First-principles data

CuHgPu2O8 (P2/m) was studied in r2SCAN+U, where its formation energy per atom equals -1.89 eV/atom.

C$_{17}$H$_{12}$F$_4$O (P-1) was studied in r2SCAN+rVV10, where its closest C–H contact distance equals 1.08 Å, its minimum C–C interatomic distance equals 1.21 Å, its closest C–F contact distance equals 1.33 Å and its closest C–O contact distance equals 1.35 Å.

Ba3 Co1 O4 (C2/c) was studied in r2SCAN+U, where its cell volume per atom equals 18.6 Å^3/atom.

The (201) surface of Ba2HfTe4 (Pbam) was studied in r2SCAN+rVV10, where its surface formation energy equals 0.37 J m⁻².